DFT results

With r2SCAN+rVV10, we obtain for Cd2MgSe2S [Cmc2_1] (300 K) a lattice thermal conductivity κ_L of an individual 100 nm crystallite along the a axis of 1.8 W/m-K, a κ_L along b in a single 100 nm grain of 2.0 W/m-K and a κ_L ∥ c (within one 100 nm grain) of 2.2 W/m-K.
Calculations on BaPtAuBi2 [P21/m] with DFT-LDA (remark: doubtful: it includes the strain energy of another functional's geometry) yield a ΔH_f of -0.56 eV atom⁻¹.
With DFT (r2SCAN), we obtain for PbPuAs2O8 [C2/m] a cell volume per atom of 16.1 Å³/atom.
Calculations on a-Tb2O3/1L-WSe2 with r2SCAN with hybrid band edges (remark: a learned potential made the glass; this method failed its lab check; 4f levels left out) yield a conduction band offset (insulator minus the semiconductor) of 2.622 eV and a valence band offset (barrier for holes from the semiconductor into the insulator) of 0.774 eV.
Calculations on Cu2Zn2Ge [P-3m1] with HSE12s yield a N(E) within ~0.4 eV of E_F of 0.196 states/eV per atom.
Calculations on n-type carriers in W2UNa2O10 [P-1] with r2SCAN with spin–orbit coupling (remark: The electrons are so heavy that they may hop rather than move in bands, which the calculation assumes) yield a Seebeck coefficient α for a doping density of 1e+18/cm³ at 900 K of -775 uV/K, a Seebeck coefficient α for a doping density of 1e+19/cm³ at 900 K of -577 uV/K, a Seebeck coefficient α for a doping density of 1e+20/cm³ at 900 K of -378 uV/K and a Seebeck coefficient α for a doping density of 1e+21/cm³ at 900 K of -172 uV/K.
With r2SCAN with spin–orbit coupling, we obtain for n-type carriers in matlockite-type bismuth oxyiodide a peak thermoelectric power factor per relaxation time at 900 K for a thermopower magnitude of 100 μV/K or more of 17 ×10¹⁰ W/(m K² s).
With r2SCAN+U, we obtain for NbCu2Ba2F12 [P-1] a theoretical smallest direct band-gap energy E_g,dir of 0.29 eV.
With DFT (r2SCAN), we obtain for Rh5AgNi [R3m] (lattice parameters set to NiAgCu5 values) a mean NN distance of 2.531 Å and a Rh-site bond length averaged over the 12 nearest neighbours of 2.590 Å.
With r2SCAN shifted to the HSE06 gap, we obtain for BiLaO2Cl2 [P4mm] a RI (long-wavelength limit) of 2.17, an ε_inf of 4.69, an index of refraction at 589 nm of 2.23, a Δn (long-wavelength limit) of 0.081, a birefringence at 589 nm of 0.087 and an Abbe number of 25.
With r2SCAN+rVV10, we obtain for GeV4Te8 [F-43m] a magnitude of the spin contribution to the vanadium magnetic moment in the presence of SOC of 1.98 μB, a magnitude of the spin contribution to the tellurium magnetic moment in the presence of SOC of 0.13 μB and a net spin moment μ_S from a spin-orbit calculation of 7.61 μB per formula unit.
With hybrid DFT (HSE06), we obtain for cubic calcium hexafluorozirconate [Fm-3m] a theoretical smallest direct band-gap energy E_g,dir of 9.26 eV.